Computed values

Crystal; Space group; Functional; Distance between the nearest neptunium and oxygen atoms [Å]; Distance between the nearest strontium and oxygen atoms [Å]; Distance between the nearest rubidium and oxygen atoms [Å]
Rb4SrNp3O12; Im-3m; DFT (r2SCAN); 1.91; 2.45; 3.08